r2SCAN+D3(BJ) run on CuSiO3 (Pmma, No. 51), lithium on the silicon site, doped with 12.5% lithium (remark: not the ground state) finished: net spin moment of the cell = 7 μB, largest spin moment on one atom = 0.757 μB
r2SCAN+rVV10 with HSE06 band edges run on body-centered cubic Li (100) on a rhombohedral BaTiF6 (11-20) substrate (remark: this method failed a lab check: a barrier's change between two metals on one substrate) finished: electron barrier = 0.43 eV, hole barrier = 6.21 eV
r2SCAN meta-GGA run on CuNaO2 (C2/m, No. 12), 600 K finished: median speed (heat carriers along the worst direction) = 1.8 km/s, median lifetime (heat carriers along the worst direction) = 3.0 ps
r2SCAN+rVV10 run on amorphous B60Al40 oxide (remark: a learned potential made the glass) finished: harmonic heat capacity (100 K) = 0.291 J/(g K), harmonic heat capacity (150 K) = 0.458 J/(g K), harmonic heat capacity (200 K) = 0.607 J/(g K), harmonic heat capacity (250 K) = 0.736 J/(g K), harmonic heat capacity (300 K) = 0.846 J/(g K), harmonic heat capacity (400 K) = 1.02 J/(g K)
r2SCAN+rVV10 run on PuKGeS3 (P2_1/m, No. 11) finished: volume = 27 Å³ per atom
HSE06 hybrid DFT run on InZnAgLi (F-43m, No. 216) finished: lowest optical phonon at the zone centre (negative if imaginary) = 102.7 cm⁻¹
r2SCAN with HSE06 band edges run on Ruddlesden–Popper Ti2Nd2O5S2, nitrogen on the sulfur site (remark: further charges may be stable) finished: emission width at 300 K (electron capture at charge 0) = 0.57 eV
optB88-vdW run on TaTiLaO6 (P-31c, No. 163), (0001)-plane biaxial strain: +0.5% finished: calculated smallest direct gap = 3.531 eV
SevenNet-l3i5+D3(BJ) (machine-learned potential) run on Al2NP (Pmc2_1, No. 26) finished: shear modulus (Hill average) = 41.99 GPa, Young's modulus (Hill average) = 112.2 GPa, Poisson's ratio (Hill average) = 0.336, Vickers hardness (empirical estimate) = 6.340 GPa, longitudinal speed of sound in a polycrystal = 7.674 km/s, transverse speed of sound in a polycrystal = 3.812 km/s
r2SCAN+rVV10 with HSE06 band edges run on cubic Cs2PtCl6 (110)/cubic BaSnO3 (110) heterostructure finished: valence offset (film less substrate) = -0.298 eV, conduction offset (film less substrate) = 0.272 eV
r2SCAN with HSE06 band edges run on ZnBaP2O7 (P-1, No. 2), lithium on the zinc site, growth conditions most conducive to defect formation (remark: further charges may be stable) finished: formation energy with Fermi level in mid gap = -0.57 eV
r2SCAN+rVV10 run on Au3Rb3Cl8 (C2/c, No. 15) finished: formation energy = -1.3 eV per atom